First-principles data

[MACE-MPA-0 (machine-learned potential)] ruthenium (Ru) in Im-3m, No. 229: cell volume V (2 atoms) = 28.92 Å³
[DFT (LDA)] PbHg4Se4Te in Imm2, No. 44: cell volume (Z = 2) = 617.9 Å³
[DFT-r2SCAN] Hg2PbSTe2 in Imm2, No. 44: volume of the conventional unit cell = 427.2 Å³, number of formula units Z = 2
[r²SCAN+rVV10] WTiO5 in P-1, No. 2: unit cell volume = 180.3 Å³, number of formula units Z = 2, volume per atom = 12.88 Å³
[r²SCAN+D3(BJ)] Ga2InHg3Te3I3 in P31m, No. 157: cell volume V = 414.2 Å³, number of atoms in the cell = 12
[TM] ScLaO in P4/nmm, No. 129: cell volume = 149.9 Å³, number of formula units Z = 2
[DFT-PBE] Ni2CoFe in F-43m, No. 216: unit-cell volume (16 atoms) = 180.2 Å³, volume per atom = 11.26 Å³
[DFT-r2SCAN] GaZn2NO2 in Cmc2_1, No. 36: unit cell volume = 282.5 Å³, number of formula units Z = 4
[DFT-r2SCAN] magnesium metastannate (MgSnO3) in Pnma, No. 62: unit cell volume (20 atoms) = 219.4 Å³
[DFT-r2SCAN] YbFe3NiSb12 in R-3: volume of the unit cell (hexagonal axes) = 1138 Å³, number of formula units Z = 3
[MEAM (force field)] NiTi2 in P-3m1: cell volume V = 44.93 Å³, number of formula units Z = 1
[DFT-r2SCAN] Au3Sc5 in P6_3/mcm, No. 193: unit cell volume = 330.9 Å³, number of formula units Z = 2
[DFT (LDA)] rock-salt calcium sulfide in Fm-3m, No. 225: conventional cell volume = 172.1 Å³, number of atoms in the cell = 8
[DFT-r2SCAN] GaZnMn in Cmcm, No. 63: unit cell volume = 173.6 Å³, number of formula units Z = 4, volume per atom = 14.47 Å³
[PET-OMAD-S (machine-learned potential)] ZnSnSeTe in R3m, No. 160: conventional cell volume (hexagonal axes) = 291.4 Å³, number of atoms in the cell = 12
[DFT-PBE] SnSi5C3Ge3 in P3m1, No. 156: unit cell volume (12 atoms) = 186.8 Å³, volume per atom = 15.57 Å³
[MACE-MPA-0 (machine-learned potential)] RhTi8 in I4/mmm, No. 139: cell volume V = 294.8 Å³, number of atoms in the cell = 18
[r²SCAN+rVV10] Zn3TeS2 in Cmc2_1, No. 36: conventional cell volume = 527.0 Å³, number of atoms in the cell = 24
[DFT-r2SCAN] magnesium orthogermanate (Mg2GeO4) in Pbam, No. 55 (remark: doubtful: this method may have relaxed the cell to another structure than the given one): volume of the unit cell (14 atoms) = 132.7 Å³
[DFT-PBEsol] SnHfS2Se2 in Cm, No. 8: conventional cell volume (Z = 4) = 583.5 Å³
[DFT-r2SCAN] Sc2InAlN4 in Cmmm: unit cell volume = 176.0 Å³, number of atoms in the cell = 16
[DFT-PBEsol] AlGaSb2 in P3m1, No. 156: unit cell volume = 115.8 Å³, number of formula units Z = 1, volume per atom = 28.95 Å³
[DFT-r2SCAN] HfCu3LiS4 in P-43m, No. 215: unit-cell volume = 173.5 Å³, number of atoms in the cell = 9
[r²SCAN+U] Ti2CrO5 in C2/m, No. 12: volume of the conventional unit cell = 365.4 Å³, number of formula units Z = 4
[DFT-PBEsol] Co4CaO8 in R-3m, No. 166: cell volume (hexagonal axes, Z = 3) = 435.2 Å³
[DFT-r2SCAN] Al2Ga2SbAs3 in P3m1, No. 156: unit cell volume = 195.3 Å³, number of formula units Z = 1
[AM05] Mg2MoN3 in C2/c: cell volume = 285.1 Å³, number of formula units Z = 4
[DFT-PBEsol] Sn3Ag7Au2 in Amm2, No. 38: unit cell volume = 451.1 Å³, number of formula units Z = 2
[DFT-PBEsol] ZnMg3SeS2Te in Pmm2, No. 25: conventional cell volume (8 atoms) = 198.5 Å³
[GFN1-xTB (tight binding)] CuAu-ordered AlGaAs2: volume of the conventional unit cell (4 atoms) = 91.20 Å³, volume per atom = 22.80 Å³
[DFT-r2SCAN] cubic cesium potassium antimonide: volume of the unit cell = 646.5 Å³, number of atoms in the cell = 16
[DFT-PBEsol] Ta in Im-3m: volume of the unit cell (2 atoms) = 35.29 Å³